Task: estimate the a search for surface states (r2SCAN) result for KCuH2 (I-42d).
Answer: calculated reach of empty surface states into the gap 0.52 eV, calculated reach of filled surface states into the gap 0.00 eV and calculated part of the gap that surface states fill 0.52 eV